First-principles data

formula	symmetry	case	functional	remark	result
LaAsTe	Pnma	electrons	HSE06 + SOC	-	thermoelectric power at 600 K and a carrier density of 1e+18 cm⁻³ -232 μV K⁻¹; thermoelectric power at 600 K and a carrier density of 1e+19 cm⁻³ -274 μV K⁻¹; thermoelectric power at 600 K and a carrier density of 1e+20 cm⁻³ -138 μV K⁻¹; thermoelectric power at 600 K and a carrier density of 1e+21 cm⁻³ -56 μV K⁻¹
ZrPbO4	#109	valence-band holes	HSE06 + SOC	-	thermoelectric power at 600 K and a carrier density of 1e+18 cm⁻³ 673 μV K⁻¹; thermoelectric power at 600 K and a carrier density of 1e+19 cm⁻³ 475 μV K⁻¹; thermoelectric power at 600 K and a carrier density of 1e+20 cm⁻³ 282 μV K⁻¹; thermoelectric power at 600 K and a carrier density of 1e+21 cm⁻³ 129 μV K⁻¹
chalcopyrite CuBS2	-	electrons in the conduction band	HSE06 + SOC	-	thermoelectric power at 600 K and a carrier density of 1e+18 cm⁻³ -480 μV K⁻¹; thermoelectric power at 600 K and a carrier density of 1e+19 cm⁻³ -286 μV K⁻¹; thermoelectric power at 600 K and a carrier density of 1e+20 cm⁻³ -130 μV K⁻¹; thermoelectric power at 600 K and a carrier density of 1e+21 cm⁻³ -71 μV K⁻¹
CdSrK2Sb2	#26	valence-band holes	HSE06 + SOC	-	thermoelectric power at 600 K and a carrier density of 1e+18 cm⁻³ 523 μV K⁻¹; thermoelectric power at 600 K and a carrier density of 1e+19 cm⁻³ 329 μV K⁻¹; thermoelectric power at 600 K and a carrier density of 1e+20 cm⁻³ 159 μV K⁻¹; thermoelectric power at 600 K and a carrier density of 1e+21 cm⁻³ 44 μV K⁻¹
Mg5Si2O8F2	#14	valence-band holes	HSE06 + SOC	-	thermoelectric power at 600 K and a carrier density of 1e+18 cm⁻³ 758 μV K⁻¹; thermoelectric power at 600 K and a carrier density of 1e+19 cm⁻³ 560 μV K⁻¹; thermoelectric power at 600 K and a carrier density of 1e+20 cm⁻³ 362 μV K⁻¹; thermoelectric power at 600 K and a carrier density of 1e+21 cm⁻³ 164 μV K⁻¹
NiCaO3	#186	valence-band holes	r2SCAN+U + SOC	-	thermoelectric power at 600 K and a carrier density of 1e+18 cm⁻³ 652 μV K⁻¹; thermoelectric power at 600 K and a carrier density of 1e+19 cm⁻³ 454 μV K⁻¹; thermoelectric power at 600 K and a carrier density of 1e+20 cm⁻³ 259 μV K⁻¹; thermoelectric power at 600 K and a carrier density of 1e+21 cm⁻³ 88 μV K⁻¹
Bi2SiO5	#15	valence-band holes	HSE06 + SOC	-	thermoelectric power at 600 K and a carrier density of 1e+18 cm⁻³ 796 μV K⁻¹; thermoelectric power at 600 K and a carrier density of 1e+19 cm⁻³ 598 μV K⁻¹; thermoelectric power at 600 K and a carrier density of 1e+20 cm⁻³ 399 μV K⁻¹; thermoelectric power at 600 K and a carrier density of 1e+21 cm⁻³ 200 μV K⁻¹
Cu2Ga2TeS3	C2	electrons	r2SCAN + SOC	-	thermoelectric power at 600 K and a carrier density of 1e+18 cm⁻³ -352 μV K⁻¹; thermoelectric power at 600 K and a carrier density of 1e+19 cm⁻³ -170 μV K⁻¹; thermoelectric power at 600 K and a carrier density of 1e+20 cm⁻³ -61 μV K⁻¹
V2SrO6	#162	electrons in the conduction band	HSE06 + SOC	-	thermoelectric power at 600 K and a carrier density of 1e+18 cm⁻³ -760 μV K⁻¹; thermoelectric power at 600 K and a carrier density of 1e+19 cm⁻³ -562 μV K⁻¹; thermoelectric power at 600 K and a carrier density of 1e+20 cm⁻³ -363 μV K⁻¹; thermoelectric power at 600 K and a carrier density of 1e+21 cm⁻³ -167 μV K⁻¹
PdNa2Se2	#36	electrons in the conduction band	HSE06 + SOC	-	thermoelectric power at 600 K and a carrier density of 1e+18 cm⁻³ -647 μV K⁻¹; thermoelectric power at 600 K and a carrier density of 1e+19 cm⁻³ -449 μV K⁻¹; thermoelectric power at 600 K and a carrier density of 1e+20 cm⁻³ -254 μV K⁻¹; thermoelectric power at 600 K and a carrier density of 1e+21 cm⁻³ -90 μV K⁻¹
CaS2O7	P-1	electrons	r2SCAN + SOC	-	thermoelectric power at 600 K and a carrier density of 1e+18 cm⁻³ -533 μV K⁻¹; thermoelectric power at 600 K and a carrier density of 1e+19 cm⁻³ -336 μV K⁻¹; thermoelectric power at 600 K and a carrier density of 1e+20 cm⁻³ -155 μV K⁻¹
PbPt5Si	#123	valence-band holes	HSE06 + SOC	-	thermoelectric power at 600 K and a carrier density of 1e+18 cm⁻³ 1 μV K⁻¹; thermoelectric power at 600 K and a carrier density of 1e+19 cm⁻³ 1 μV K⁻¹; thermoelectric power at 600 K and a carrier density of 1e+20 cm⁻³ 1 μV K⁻¹; thermoelectric power at 600 K and a carrier density of 1e+21 cm⁻³ 6 μV K⁻¹
RbYS2	R-3m	holes	HSE06 + SOC	-	thermoelectric power at 600 K and a carrier density of 1e+18 cm⁻³ 643 μV K⁻¹; thermoelectric power at 600 K and a carrier density of 1e+19 cm⁻³ 446 μV K⁻¹; thermoelectric power at 600 K and a carrier density of 1e+20 cm⁻³ 257 μV K⁻¹; thermoelectric power at 600 K and a carrier density of 1e+21 cm⁻³ 104 μV K⁻¹
Ba3AlP3	Cmce	electrons	r2SCAN + SOC	The undoped crystal's own electrons and holes change the coefficient by 10 μV/K or more up to 10¹⁸ per cm³ at 900 K, and the second set's often at heavier doping and lower temperature too. Those values hang on the gap, and on giving electrons and holes the same relaxation time. r2SCAN usually makes a gap too narrow. HSE06 gives these bands a gap of 1.31 eV	thermoelectric power at 600 K and a carrier density of 1e+18 cm⁻³ -558 μV K⁻¹; thermoelectric power at 600 K and a carrier density of 1e+19 cm⁻³ -361 μV K⁻¹; thermoelectric power at 600 K and a carrier density of 1e+20 cm⁻³ -176 μV K⁻¹; thermoelectric power at 600 K and a carrier density of 1e+21 cm⁻³ -52 μV K⁻¹
GaIrLi2	#216	valence-band holes	HSE06 + SOC	-	thermoelectric power at 600 K and a carrier density of 1e+18 cm⁻³ -7 μV K⁻¹; thermoelectric power at 600 K and a carrier density of 1e+19 cm⁻³ -7 μV K⁻¹; thermoelectric power at 600 K and a carrier density of 1e+20 cm⁻³ -7 μV K⁻¹; thermoelectric power at 600 K and a carrier density of 1e+21 cm⁻³ -8 μV K⁻¹
hexagonal PrO3H3	-	valence-band holes	hybrid DFT (HSE06)	-	thermoelectric power at 600 K and a carrier density of 1e+18 cm⁻³ 645 μV K⁻¹; thermoelectric power at 600 K and a carrier density of 1e+19 cm⁻³ 448 μV K⁻¹; thermoelectric power at 600 K and a carrier density of 1e+20 cm⁻³ 257 μV K⁻¹; thermoelectric power at 600 K and a carrier density of 1e+21 cm⁻³ 115 μV K⁻¹